crystal & space group & method & result \\
\hline
Au2PdSn & F-43m & DFT (r2SCAN) & occupation n_5p per Sn atom 2.8; normalized first moment of the occupied Sn 5p projected density of states about E$_{F}$ -4.03 eV \\
Bi$_{4}$HgS$_{7}$ & Cm & r2SCAN+rVV10 & occupation n_6s per Bi atom 2.0; normalized first moment of the occupied Bi 6s projected density of states about the VBM -10.14 eV; occupation n_6p per Bi atom 2.2; occupation n_5d per Hg atom 9.9; normalized first moment of the occupied Hg 5d projected density of states about the VBM -6.60 eV; occupation n_3p per S atom 4.7 \\
Y3RhSi3 & Pnma & DFT (r2SCAN) & occupation n_4d per Y atom 2.1; normalized first moment of the occupied Y 4d projected density of states about E$_{F}$ -2.31 eV; occupation n_4d per Rh atom 8.4; normalized first moment of the occupied Rh 4d projected density of states about E$_{F}$ -2.62 eV; occupation n_3p per Si atom 2.9; normalized first moment of the occupied Si 3p projected density of states about E$_{F}$ -2.86 eV \\
C$_{8}$H$_{7}$N$_{3}$O$_{4}$ & P-1 & r2SCAN+rVV10 & occupation n_2p per N atom 3.4; normalized first moment of the occupied N 2p projected density of states about the VBM -5.61 eV \\
K3Os2P3 & P21/m & DFT (r2SCAN) & occupation n_3p per K atom 6.0; normalized first moment of the occupied K 3p projected density of states about E$_{F}$ -15.54 eV; occupation n_5d per Os atom 7.2; normalized first moment of the occupied Os 5d projected density of states about E$_{F}$ -3.29 eV; occupation n_3p per P atom 3.9; normalized first moment of the occupied P 3p projected density of states about E$_{F}$ -3.81 eV \\
SrY$_{3}$S$_{4}$ & Cmmm & DFT (r2SCAN) & occupation n_4d per Y atom 2.2; occupation n_3p per S atom 4.8; normalized first moment of the occupied S 3p projected density of states about E$_{F}$ -5.29 eV \\
Sc$_{5}$Mg$_{2}$Rh$_{2}$Cu & P4/mbm & DFT (r2SCAN) & occupation n_3d per Sc atom 1.9; normalized first moment of the occupied Sc 3d projected density of states about E$_{F}$ -1.75 eV; occupation n_4d per Rh atom 8.5; normalized first moment of the occupied Rh 4d projected density of states about E$_{F}$ -2.84 eV; occupation n_3d per Cu atom 9.7; normalized first moment of the occupied Cu 3d projected density of states about E$_{F}$ -3.31 eV \\
YCoC$_{2}$ & Cmcm & DFT (r2SCAN) & occupation n_4d per Y atom 2.0; normalized first moment of the occupied Y 4d projected density of states about E$_{F}$ -3.60 eV; occupation n_3d per Co atom 7.7; normalized first moment of the occupied Co 3d projected density of states about E$_{F}$ -2.29 eV; occupation n_2p per C atom 3.3; normalized first moment of the occupied C 2p projected density of states about E$_{F}$ -5.10 eV \\
La2Pt3Sn & P63/mmc & DFT (r2SCAN) & occupation n_5d per La atom 1.9; normalized first moment of the occupied La 5d projected density of states about E$_{F}$ -2.84 eV; occupation n_4f per La atom 0.2; normalized first moment of the occupied La 4f projected density of states about E$_{F}$ -2.10 eV; occupation n_5d per Pt atom 9.0; normalized first moment of the occupied Pt 5d projected density of states about E$_{F}$ -3.26 eV \\
Li2AcAlO4 & I-42m & DFT (r2SCAN) & occupation n_3p per Al atom 0.7; normalized first moment of the occupied Al 3p projected density of states about the VBM -2.59 eV; occupation n_6d per Ac atom 1.2; normalized first moment of the occupied Ac 6d projected density of states about the VBM -2.19 eV; occupation n_5f per Ac atom 0.5; normalized first moment of the occupied Ac 5f projected density of states about the VBM -1.77 eV \\
Ca$_{2}$PdSn & Amm2 & DFT (r2SCAN) & occupation n_4d per Pd atom 9.6; normalized first moment of the occupied Pd 4d projected density of states about E$_{F}$ -2.99 eV; occupation n_5s per Sn atom 1.7; normalized first moment of the occupied Sn 5s projected density of states about E$_{F}$ -7.36 eV; occupation n_5p per Sn atom 3.8; normalized first moment of the occupied Sn 5p projected density of states about E$_{F}$ -2.04 eV \\
CsAg2ReBr8 & P-1 & r2SCAN+rVV10 & occupation n_5p per Cs atom 6.0; normalized first moment of the occupied Cs 5p projected density of states about E$_{F}$ -7.32 eV; occupation n_4d per Ag atom 9.8; normalized first moment of the occupied Ag 4d projected density of states about E$_{F}$ -2.77 eV; occupation n_5d per Re atom 5.2; normalized first moment of the occupied Re 5d projected density of states about E$_{F}$ -3.11 eV \\
C$_{4}$H$_{3}$Cl$_{2}$NS & P2$_{1}$/c & r2SCAN+rVV10 & occupation n_3p per S atom 3.8; normalized first moment of the occupied S 3p projected density of states about the VBM -3.39 eV; occupation n_3p per Cl atom 5.1; normalized first moment of the occupied Cl 3p projected density of states about the VBM -2.90 eV \\
Y$_{2}$ZrS$_{5}$ & Cmcm & r2SCAN+rVV10 & occupation n_4d per Y atom 1.7; occupation n_4d per Zr atom 2.5; occupation n_3p per S atom 4.7; normalized first moment of the occupied S 3p projected density of states about the VBM -2.15 eV \\
Ti6PtAu & Pm-3 & DFT (r2SCAN) & occupation n_3d per Ti atom 3.0; normalized first moment of the occupied Ti 3d projected density of states about E$_{F}$ -1.27 eV; occupation n_5d per Pt atom 8.8; normalized first moment of the occupied Pt 5d projected density of states about E$_{F}$ -4.12 eV; occupation n_5d per Au atom 9.4; normalized first moment of the occupied Au 5d projected density of states about E$_{F}$ -5.64 eV \\
Ti$_{10}$GeBi$_{6}$ & P-31m & DFT (r2SCAN) & occupation n_6s per Bi atom 1.6; normalized first moment of the occupied Bi 6s projected density of states about E$_{F}$ -12.14 eV; occupation n_6p per Bi atom 3.7; normalized first moment of the occupied Bi 6p projected density of states about E$_{F}$ -3.97 eV \\
Rh3SnH & Pm-3m & DFT (r2SCAN) & occupation n_1s per H atom 1.1; normalized first moment of the occupied H 1s projected density of states about E$_{F}$ -7.57 eV \\
YbZrSi$_{2}$O$_{7}$ & C2 & DFT (r2SCAN) & occupation n_3p per Si atom 0.8; normalized first moment of the occupied Si 3p projected density of states about the VBM -8.70 eV; occupation n_2p per O atom 4.9; normalized first moment of the occupied O 2p projected density of states about the VBM -7.01 eV \\
LaAgCu$_{2}$F$_{8}$ & I-4 & r2SCAN+U & occupation n_4d per Ag atom 9.9; normalized first moment of the occupied Ag 4d projected density of states about the VBM -0.45 eV; occupation n_5d per La atom 0.9; normalized first moment of the occupied La 5d projected density of states about the VBM -4.49 eV; occupation n_4f per La atom 0.2; normalized first moment of the occupied La 4f projected density of states about the VBM -3.67 eV \\
CeHfFe$_{2}$H$_{6}$ & R-3m & DFT (r2SCAN) & occupation n_5d per Ce atom 2.0; normalized first moment of the occupied Ce 5d projected density of states about the VBM -3.86 eV; occupation n_4f per Ce atom 1.2; normalized first moment of the occupied Ce 4f projected density of states about the VBM -0.29 eV; occupation n_5d per Hf atom 3.1; normalized first moment of the occupied Hf 5d projected density of states about the VBM -2.97 eV \\
V2O3F & Amm2 & r2SCAN+U & occupation n_3d per V atom 3.0; normalized first moment of the occupied V 3d projected density of states about the VBM -3.08 eV; occupation n_2p per O atom 4.9; normalized first moment of the occupied O 2p projected density of states about the VBM -4.27 eV; occupation n_2p per F atom 5.6; normalized first moment of the occupied F 2p projected density of states about the VBM -6.13 eV \\
Zr$_{4}$CNS$_{2}$ & P-3m1 & DFT (r2SCAN) & occupation n_3p per S atom 4.6; normalized first moment of the occupied S 3p projected density of states about E$_{F}$ -5.45 eV \\
MgFeF$_{4}$ & Cmmm & r2SCAN+U & occupation n_3d per Fe atom 6.1; normalized first moment of the occupied Fe 3d projected density of states about the VBM -3.43 eV; occupation n_2p per F atom 5.8; normalized first moment of the occupied F 2p projected density of states about the VBM -5.63 eV \\
YMg$_{2}$Ga & P4/mmm & DFT (r2SCAN) & occupation n_4d per Y atom 2.6; normalized first moment of the occupied Y 4d projected density of states about E$_{F}$ -1.44 eV; occupation n_4s per Ga atom 1.4; normalized first moment of the occupied Ga 4s projected density of states about E$_{F}$ -5.91 eV; occupation n_4p per Ga atom 2.9; normalized first moment of the occupied Ga 4p projected density of states about E$_{F}$ -1.77 eV \\
MoFe2 Laves phase & P63/mmc & DFT (r2SCAN) & occupation n_4d per Mo atom 5.4; normalized first moment of the occupied Mo 4d projected density of states about E$_{F}$ -2.40 eV; occupation n_3d per Fe atom 6.7; normalized first moment of the occupied Fe 3d projected density of states about E$_{F}$ -2.79 eV \\
LaPt$_{3}$AuB & P6/mmm & DFT (r2SCAN) & occupation n_5d per La atom 2.0; normalized first moment of the occupied La 5d projected density of states about E$_{F}$ -3.61 eV; occupation n_4f per La atom 0.2; normalized first moment of the occupied La 4f projected density of states about E$_{F}$ -2.87 eV; occupation n_5d per Pt atom 8.9; normalized first moment of the occupied Pt 5d projected density of states about E$_{F}$ -4.01 eV \\
Y$_{3}$CoAlS$_{7}$ & P6$_{3}$ & DFT (r2SCAN) & occupation n_4d per Y atom 1.7; occupation n_3d per Co atom 7.4; normalized first moment of the occupied Co 3d projected density of states about the VBM -2.53 eV; occupation n_3p per Al atom 1.6; occupation n_3p per S atom 4.8; normalized first moment of the occupied S 3p projected density of states about the VBM -2.65 eV \\
RbAgH$_{2}$Br$_{4}$ & I222 & r2SCAN+rVV10 & occupation n_4p per Br atom 5.4; normalized first moment of the occupied Br 4p projected density of states about the VBM -2.03 eV \\
Pt5Ga2Al & Pbam & DFT (r2SCAN) & occupation n_5d per Pt atom 9.0; normalized first moment of the occupied Pt 5d projected density of states about E$_{F}$ -3.91 eV; occupation n_4s per Ga atom 1.1; normalized first moment of the occupied Ga 4s projected density of states about E$_{F}$ -7.87 eV; occupation n_4p per Ga atom 2.2; normalized first moment of the occupied Ga 4p projected density of states about E$_{F}$ -5.24 eV \\
BaPd2Zn2 & I4/mmm & DFT (r2SCAN) & occupation n_5p per Ba atom 6.0; normalized first moment of the occupied Ba 5p projected density of states about E$_{F}$ -13.70 eV; occupation n_4d per Pd atom 9.6; normalized first moment of the occupied Pd 4d projected density of states about E$_{F}$ -2.98 eV; occupation n_3d per Zn atom 10; normalized first moment of the occupied Zn 3d projected density of states about E$_{F}$ -7.35 eV \\
YZnGa$_{2}$Al & I-4m2 & DFT (r2SCAN) & occupation n_4p per Ga atom 2.7; normalized first moment of the occupied Ga 4p projected density of states about E$_{F}$ -3.73 eV; occupation n_3p per Al atom 2.3; normalized first moment of the occupied Al 3p projected density of states about E$_{F}$ -4.51 eV \\
RbAcTe$_{2}$O$_{8}$ & C2/m & DFT (r2SCAN) & occupation n_4p per Rb atom 6.0; normalized first moment of the occupied Rb 4p projected density of states about the VBM -8.52 eV; occupation n_6d per Ac atom 1.0; normalized first moment of the occupied Ac 6d projected density of states about the VBM -2.69 eV; occupation n_5f per Ac atom 0.4; normalized first moment of the occupied Ac 5f projected density of states about the VBM -2.00 eV \\